- spinel CdGa2O4: r2SCAN+D3(BJ) cell volume (Z = 8) 634.1 Å³
- chalcopyrite CdGeAs2 (I-42d): r2SCAN unit cell volume 404.3 Å³, number of atoms in the cell 16, volume per atom 25.27 Å³
- HfHg2 (I4/mmm, #139): r2SCAN cell volume V 125.9 Å³, number of formula units Z 2
- TaSe2 (R-3m, #166): optB88-vdW unit cell volume (hexagonal axes, 9 atoms) 208.6 Å³
- stannite Cu2ZnSnSe4: PBE unit cell volume (Z = 2) 383.8 Å³
- ZrMoRu2As2 (P21/m, #11): r2SCAN unit cell volume (12 atoms) 186.7 Å³
- β-CdIn2Se4 (I-4, #82): PET-OMAD-S (machine-learned potential) unit cell volume (14 atoms) 394.9 Å³, volume per atom 28.21 Å³
- Hf2BO (R-3m, #166): MACE-MPA-0 (machine-learned potential) unit-cell volume (hexagonal axes) 158.1 Å³, number of atoms in the cell 12
- ZnSeO4 (I41/a, #88): r2SCAN unit-cell volume 292.9 Å³, number of atoms in the cell 24, volume per atom 12.20 Å³
- tetragonal Fe2B: PBEsol volume of the unit cell (Z = 4) 103.8 Å³
- ScOsGe (P-62m, #189): r2SCAN unit cell volume (Z = 3) 144.5 Å³
- TiCr3O6 (R3): PBEsol unit cell volume (hexagonal axes, 30 atoms) 285.6 Å³, volume per atom 9.521 Å³